Calculated properties

Ti3 W1 (Cmcm, No. 63), neutral Vac_Ti center (14-fold site), W-rich environment, 32 atoms per supercell
functional: DFT-HSE06
remark: doubtful: it includes the strain energy of another functional's geometry
formation energy: 1.96 eV

Ge1 Mg3 Rh3 (R-3m, No. 166)
functional: DFT-PBEsol
remark: without LO-TO splitting
highest zone-center phonon: 387 cm-1

Cl4 Cs1 O1 V1 (C2, No. 5)
functional: DFT-HSE06
calculated least direct gap: 2.54 eV
calculated band gap with spin-orbit coupling: 2.54 eV

Ge1 O6 Pd1 Te1 (P-31c, No. 163)
functional: r²SCAN and HSE06
electronic permittivity: 4.47
ionic permittivity: 5.22
refractive index: 2.11
birefringence: 0.060
reflectance below the gap: 0.128
electronic polarisability: 13.2 Å³ per formula unit

O6 Ta1 V1 Zn1 (P1, No. 1), +3% (001) biaxial strain
functional: DFT-PBEsol
lowest optical phonon at the zone centre (negative if imaginary): 64.97 cm⁻¹
mean electronic relative permittivity: 3.900
long-wavelength refractive index (mean over directions): 1.975

Cd2 Cs1 K1 Po2 S1 (Cm, No. 8), +1.2% (001) biaxial strain
functional: DFT-HSE06
remark: without LO-TO splitting
highest zone-center phonon: 301 cm-1

Sr2PtAgN (P4/mmm)
functional: DFT-PBEsol
remark: without LO-TO splitting
highest zone-center phonon: 796 cm-1

Al11 Fe1 Sr1 (C2/m, No. 12)
functional: DFT-r2SCAN
plasma frequency: 4.04 eV
rms Fermi velocity: 5.30 ×10⁵ m/s
resistivity times mean free path: 18.0 ×10⁻¹⁶ Ω m²
lowest plasma frequency: 2.81 eV
highest plasma frequency: 4.59 eV
resistivity times mean free path along best axis: 14.4 ×10⁻¹⁶ Ω m²

W5NiIr4 (P4/mmm)
functional: DFT-r2SCAN
field gradient Vzz (Ni): -2.21 ×10²¹ V/m²
field gradient's asymmetry (Ni): 0.00
quadrupole coupling size (Ni): 8.66 MHz
highest NQR line (Ni): 4.33 MHz

CaEuAuN (Cmcm)
functional: DFT-r2SCAN
magnetic moment: 1.72 μB/atom

K2 O9 Si3 Ti1 (R3, No. 146)
functional: DFT-r2SCAN
hole Frohlich coupling: 11.4
mean longitudinal polar phonon: 63 meV

Au3 Cs1 K2 (P4/mmm, No. 123)
functional: DFT-PBEsol
lowest optical phonon at the zone centre (negative if imaginary): 18.01 cm⁻¹